Simulation summary

formula & symmetry & method & result \\
\hline
Mg₄IrNiIn₂ & P6̄m2 & r²SCAN & unit cell volume (8 atoms) 151.2 Å³ \\
NaLiCu₂Te₂ & P3̄m1 & GGA-PBE & unit-cell volume 129.0 Å³; number of formula units Z 1; volume per atom 21.50 Å³ \\